First-principles data

At the HSE06 level, Cu3GeP7 (space group P21/m) shows a p-type Fermi surface complexity factor calculated with the HSE06 hybrid functional of 2.2, a smallest principal hole effective mass (HSE06) of 0.31 m_e, a HSE06 hole effective mass along the heaviest direction of 0.84 m_e, a minimum vertical separation between the two highest valence bands near the VBM (HSE06) of 0.22 eV, an assured HSE06 complexity factor for holes of 2.2 and an assured HSE06 hole DOS effective mass of 0.89 m_e.
According to HSE06, SrMg2As2 (space group P-3m1, trigonal) has a p-type Fermi surface complexity factor calculated with the HSE06 hybrid functional of 1.8, a smallest principal hole effective mass (HSE06) of 0.58 m_e, a HSE06 hole effective mass along the heaviest direction of 0.59 m_e, a minimum vertical separation between the two highest valence bands near the VBM (HSE06) of 0.00 eV, an assured HSE06 complexity factor for holes of 1.8 and an assured HSE06 hole DOS effective mass of 0.85 m_e.